Simulation summary

TaMoCo5Pt (space group P4/mmm) (on the lattice of TaMoCo5Ni) was studied in DFT-r2SCAN, where its magnetic moment per atom equals 0.24 μB per atom.

In4As3Te (space group I-42m) was studied in r²SCAN+rVV10, where its 5s orbital population per In atom (occupied states) equals 1.2, its In 5s-band center vs. E_F (occupied states) equals -6.87 eV, its 5p orbital population per In atom (occupied states) equals 1.6, its 4s orbital population per As atom (occupied states) equals 1.6, its As 4s-band center vs. E_F (occupied states) equals -11.93 eV and its 4p orbital population per As atom (occupied states) equals 3.7.

TiCrC (space group P-62m) was studied in DFT-r2SCAN, where its bulk resistivity times mean free path along the axis where the product is largest equals 35.3 ×10⁻¹⁶ Ω m² and its spin polarization P of the electric current equals -46 %.

Within DFT-PBEsol, InGa2P3 (space group I-4m2) (-2.4% biaxial strain in the (001) plane) is found to have a lowest zone-center optical phonon frequency (negative if imaginary) of 68.00 1/cm, a κ_l,avg (300 K) of 44.35 W/mK, a basal-plane (⊥ c) lattice thermal conductivity at T = 300 K of 49.42 W/mK and a directionally averaged lattice thermal conductivity at 300 K without isotope scattering of 46.30 W/mK.

The (103) facet of Ni4Y3B4C3 (space group I4/mmm, tetragonal) (top layer Y, then Ni) was studied in DFT-r2SCAN, where its E_vac − E_F equals 3.42 eV.

A dilute Rh solute in CoNi3Si4 (space group Pm) was studied in DFT-r2SCAN, where its Rh solution enthalpy equals -1.31 eV, its solution enthalpy ΔH_sol of Rh at the solid solubility limit equals 0.07 eV and its Rh-induced volume change per dopant atom equals 5.5 Å³.

The Er_Al defect in Al2C3N6 (space group R-3c, rhombohedral) (reservoirs: phases into which the host would decompose) was studied in r²SCAN with HSE06 band edges, where its formation energy with the Fermi level at midgap equals 0.56 eV.

Ba2MgMo4P8O28 (space group P1, triclinic) was studied in r²SCAN+U, where its E_form equals -2.51 eV per atom.

Within DFT-r2SCAN, the (001) facet of PdLaGe2 (space group Cmcm, orthorhombic) (top layer PdLaGe2, then PdLaGe2) is found to have a shift of the outer La atoms toward the vacuum, relative to the slab midplane of -0.14 Å and a shift of the outer Pd atoms toward the vacuum, relative to the slab midplane of -0.04 Å.

ZnCo6La12 (space group Im-3, cubic) was studied in DFT-r2SCAN, where its shortest Co–Co distance equals 2.27 Å, its first-neighbor distance r(La–Co) equals 2.78 Å and its first-neighbor distance r(La–Zn) equals 3.69 Å.

Sr2PdSi (space group Amm2) was studied in DFT-r2SCAN, where its N(E_F) equals 0.53 per eV per atom.

Within DFT-r2SCAN, tellurium(IV) chloride (space group C2/c, monoclinic) is found to have an E_form of -0.74 eV per atom. When it is measured, the formation enthalpy is -77.2 kcal/mol, or -0.67 eV/atom (298 K).

InZn2RbBr6 (space group C2/c, monoclinic) was studied in r²SCAN+rVV10, where its Rb-site V_zz equals 2.34 ×10²¹ V/m², its Rb quadrupolar asymmetry parameter η_Q equals 0.11, its Rb quadrupolar coupling constant C_Q (absolute value) equals 7.56 MHz, its Rb NQR frequency ν_NQR (highest line) equals 3.79 MHz, its Zn-site V_zz equals 3.29 ×10²¹ V/m² and its Zn quadrupolar asymmetry parameter η_Q equals 0.55.

Cu2Ag2EuBaGe4 (space group C222, orthorhombic) (+1% [001] uniaxial strain) was studied in DFT-HSE06, where its magnetic moment per atom equals 0.70 μB per atom.

The Li_Mg defect in MgLi2Br4 (space group Cmmm, orthorhombic) was studied in r²SCAN with HSE06 band edges (remark: further charges may be stable), where its zero-phonon line for electron capture in charge state 0 equals 4.31 eV, its E_rel (e⁻ capture at q = 0) equals 1.43 eV, its mean energy of the phonons coupled to electron capture by a center of charge 0 equals 26 meV, its lower bound on the electron–phonon coupling strength (Huang–Rhys S) for electron capture at defect charge 0 equals 55.4, its classical electron capture barrier ΔE_b (initial charge 0) equals 1.44 eV and its emission peak energy for radiative electron capture in charge state 0 equals 2.88 eV.

FeBiO4 (space group I4_1md, tetragonal) was studied in DFT-r2SCAN, where its largest site-resolved magnetic moment equals 3.85 μB, its μ_0M_s equals 0.00 T and its ferromagnetic stabilization energy relative to the lowest competing magnetic order equals -147 meV per magnetic atom.